At the WC level, TiNiSi2 (space group P4/mmm) shows a volume of the unit cell of 49.96 Å³ and a number of formula units Z of 1.
According to PET-OMAD-S+D3(BJ) (machine-learned potential), BeZn₂S₃ (space group Imm2, orthorhombic) has a unit cell volume of 202.7 Å³, a number of atoms in the cell of 12 and a volume per atom of 16.89 Å³.
At the rev-vdW-DF2 level, β-SnSe (space group Cmcm) shows a volume of the unit cell of 214.3 Å³ and a number of atoms in the cell of 8.
At the r²SCAN+rVV10 level, LiPCl₆ (space group R3̄, rhombohedral) shows a unit cell volume (hexagonal axes) of 501.4 Å³ and a number of formula units Z of 3.
According to PET-OMat-S (machine-learned potential), In2Si2O7 (space group C2/m) has a cell volume (22 atoms) of 273.3 Å³.
At the DFT (LDA) level, AuMn₂FeO₄ (space group Pmmm, orthorhombic) shows a volume of the conventional unit cell (8 atoms) of 82.86 Å³ and a volume per atom of 10.36 Å³.
According to PET-OMAD-S (machine-learned potential), TiCu₂ (space group Cmcm, orthorhombic) has a cell volume of 154.1 Å³, a number of formula units Z of 4 and a volume per atom of 12.85 Å³.
At the DFT (r2SCAN) level, HoMn₆Sn₆ (space group P6/mmm, hexagonal) shows a unit cell volume (13 atoms) of 250.9 Å³.
According to MACE-MPA-0 (machine-learned potential), titanium(III) phosphide (TiP) (space group P6₃/mmc, hexagonal) has a unit cell volume (8 atoms) of 122.1 Å³ and a volume per atom of 15.27 Å³.
At the DFT (r2SCAN) level, Zr₂NiGa₈ (space group P4/mmm, tetragonal) shows a cell volume (11 atoms) of 180.7 Å³ and a volume per atom of 16.43 Å³.
At the r²SCAN+D3(BJ) level, HfTi2S6 (space group C2/m) shows a unit cell volume of 362.6 Å³ and a number of atoms in the cell of 18.
According to MACE-MPA-0 (machine-learned potential), LaNiNb2O7F (space group P4/mmm) has a unit cell volume (Z = 1) of 178.9 Å³.
At the DFT (r2SCAN) level, MnFe₈Ni₃ (space group Pmmm, orthorhombic) shows a cell volume (12 atoms) of 140.5 Å³ and a volume per atom of 11.71 Å³.
According to hybrid DFT (HSE06), Sr2FeRuO6 (space group Fm-3m) has a unit cell volume of 481.6 Å³, a number of atoms in the cell of 40 and a volume per atom of 12.04 Å³.
At the DFT (r2SCAN) level, AuCu₂GeTe₄ (space group I4̄2m, tetragonal) shows a unit cell volume of 438.5 Å³ and a number of formula units Z of 2.
According to DFT (r2SCAN), CaV4CoInSi (space group Pmma) has a conventional cell volume (64 atoms) of 1096 Å³ and a volume per atom of 17.12 Å³.